DFT results

We ran r²SCAN on RuZr6N4 [Cmcm] and found that its volume of the conventional unit cell is 626.6 Å³ and its number of formula units Z is 4.

We ran r²SCAN on Cu4Pt3Ta3 [P3m1] and found that its cell volume V is 149.9 Å³ and its number of formula units Z is 1.

When Cs2TeF4Br2 [I4/mmm] is calculated with r²SCAN, the unit cell volume (Z = 2) is 570.5 Å³.

We ran PET-MAD-S 1.6 (machine-learned potential) on C4H24F12N12Zr2 [P-1] and found that its volume of the unit cell (54 atoms) is 565.5 Å³.

We ran PBEsol on NbTaC2 [R-3m] and found that its unit cell volume (hexagonal axes) is 263.7 Å³ and its number of formula units Z is 6.

We ran r²SCAN on Zr3ScN5 [P-1] and found that its cell volume V is 959.0 Å³ and its number of formula units Z is 8.

We ran vdW-DF2 on Ti3Fe2Ni [P4/mmm] and found that its unit-cell volume (6 atoms) is 82.79 Å³.

We ran HSE06 on SnRbCsBrCl3I2 [C2] and found that its unit cell volume (18 atoms) is 694.6 Å³ and its volume per atom is 38.59 Å³.

When Ca3BeO4 [I-42m] is calculated with LDA, the cell volume V (Z = 2) is 197.1 Å³.

We ran r²SCAN on Cs4Ag2Te3 [Fmm2] and found that its cell volume (36 atoms) is 1863 Å³.

We ran PET-OMat-S (machine-learned potential) on GaInAsP [I2_12_12_1] and found that its unit cell volume is 400.6 Å³ and its number of formula units Z is 4.

When perovskite bismuth indate [Pna2_1] is calculated with PET-OMat-S (machine-learned potential), the conventional cell volume (Z = 4) is 292.0 Å³.

We ran SevenNet-0 (machine-learned potential) on NaCl-type strontium oxide and found that its unit cell volume is 141.3 Å³ and its number of formula units Z is 4.

We ran r²SCAN on Fe10ZrLa [Pmmm] and found that its conventional cell volume (Z = 1) is 177.4 Å³ and its volume per atom is 14.78 Å³.

We ran HSE06 on Ca3PdAg2 [P4/mmm] and found that its conventional cell volume (Z = 1) is 149.0 Å³ and its volume per atom is 24.83 Å³.

We ran PBE on antifluorite Li2Te [Fm-3m] and found that its unit cell volume (12 atoms) is 277.4 Å³.

When PbSn2La4 [I-42d] is calculated with PBEsol, the unit cell volume (Z = 4) is 912.4 Å³.

We ran PET-OMat-S (machine-learned potential) on HgZn3S4 [Pmm2] and found that its cell volume V is 173.5 Å³ and its number of formula units Z is 1.

When MoSi2 [P6222] is calculated with r²SCAN, the conventional cell volume is 360.2 Å³ and the number of formula units Z is 9.

We ran r²SCAN+D3(BJ) on AlP2 [P6/mmm] and found that its unit-cell volume (3 atoms) is 45.12 Å³ and its volume per atom is 15.04 Å³.

When GaIrO4 [I4_1md] is calculated with LDA, the cell volume is 242.1 Å³ and the number of atoms in the cell is 24.

We ran PBEsol on In2ZnRh4Fe [P4/mmm] and found that its unit cell volume (8 atoms) is 117.4 Å³.

When CoMn2Si3 [P3] is calculated with r²SCAN, the unit-cell volume is 272.4 Å³ and the number of atoms in the cell is 24.

We ran BLYP on Zn3Pt [I4/mmm] and found that its cell volume (8 atoms) is 124.0 Å³ and its volume per atom is 15.50 Å³.

When HgK2Cs2Sb2 [R-3m] is calculated with PET-MAD-S 1.6 (machine-learned potential), the unit cell volume (hexagonal axes, Z = 3) is 1060 Å³.

When CdAl2SnSb4 [Cm] is calculated with PET-MAD-S 1.6 (machine-learned potential), the unit cell volume (Z = 2) is 512.1 Å³.

When Cs2TeS3 [Cc] is calculated with HSEsol, the unit cell volume is 926.9 Å³, the number of formula units Z is 4 and the volume per atom is 38.62 Å³.

When ilmenite-type LiNbO3 [R-3] is calculated with r²SCAN, the volume of the conventional unit cell (hexagonal axes, Z = 6) is 334.1 Å³.

When CaO2 (calcium peroxide) [I4_1/amd] is calculated with PBEsol, the cell volume V (Z = 4) is 197.0 Å³ and the volume per atom is 16.41 Å³.

When AlCuNiTa [F-43m] is calculated with r²SCAN, the volume of the conventional unit cell is 215.1 Å³ and the number of formula units Z is 4.

We ran PET-OMAD-S (machine-learned potential) on BiSrCs [P4/nmm] and found that its cell volume V is 290.9 Å³, its number of formula units Z is 2 and its volume per atom is 48.49 Å³.

We ran revPBE on rock salt europium selenide and found that its unit cell volume is 236.7 Å³ and its number of formula units Z is 4.